{"formula": "WTcIr2", "sg": "Ama2", "xc": "r²SCAN", "mean E_vac for a set of vacancies [eV]": 3.11}
{"formula": "orthorhombic MnNiGe", "sg": "Pnma", "xc": "r²SCAN", "mean E_vac for a set of vacancies [eV]": 1.11}
{"formula": "Th2ZnGa3", "sg": "Fmmm", "xc": "r²SCAN", "mean E_vac for a set of vacancies [eV]": 2.35}
{"formula": "Co2MnSn", "sg": "Fm-3m", "xc": "r²SCAN", "mean E_vac for a set of vacancies [eV]": 0.74}
{"formula": "LaCu8Al4", "sg": "I4/mmm", "xc": "r²SCAN", "mean E_vac for a set of vacancies [eV]": 1.31}
{"formula": "BaPt2Sb2", "sg": "C2/m", "xc": "r²SCAN", "mean E_vac for a set of vacancies [eV]": 0.52}
{"formula": "CaBi2", "sg": "Cmcm", "xc": "r2SCAN+rVV10", "mean E_vac for a set of vacancies [eV]": 0.75}
{"formula": "Fe4CoGa", "sg": "P4/mmm", "xc": "r²SCAN", "mean E_vac for a set of vacancies [eV]": 1.06}
{"formula": "Zr3Ni2Zn9", "sg": "Immm", "xc": "r²SCAN", "mean E_vac for a set of vacancies [eV]": 1.25}